Computed values

* Ga$_{2}$SnTe in I-42d, #122: DFT-HSE06 calculated E$_{g}$ 0.70 eV
* CoP4O12 in P21: r2SCAN+U calculated E$_{g}$ 0.65 eV
* ScPd$_{6}$As in P4/mmm, #123: DFT-HSE06 calculated E$_{g}$ 0.00 eV
* Ga$_{2}$SnS$_{4}$ in Cccm, #66: DFT-HSE06 calculated E$_{g}$ 2.51 eV
* Ag$_{3}$Ga in Imm2, #44: DFT-r2SCAN calculated E$_{g}$ 0.00 eV
* Co$_{2}$HTeO$_{6}$ in P1, #1: DFT-HSE06 calculated E$_{g}$ 3.85 eV
* LaNbF$_{7}$ in P-1, #2: r2SCAN+rVV10 calculated E$_{g}$ 0.65 eV
* K$_{2}$FeF$_{5}$ in C2/m, #12: DFT-HSE06 calculated E$_{g}$ 5.31 eV
* CuCo$_{2}$Al$_{3}$ in I4/mmm, #139, [100], [001] shear strain component = +2.25%: HISS calculated E$_{g}$ 0.00 eV
* BeCd$_{2}$HgTe$_{4}$ in I-42m, #121: TPSSh calculated E$_{g}$ 1.38 eV
* CrRh$_{3}$ in P6$_{3}$/mmc, #194: DFT-r2SCAN calculated E$_{g}$ 0.00 eV
* MnCr(PO$_{4}$)$_{2}$ in P1, #1: DFT-HSE06 calculated E$_{g}$ 2.77 eV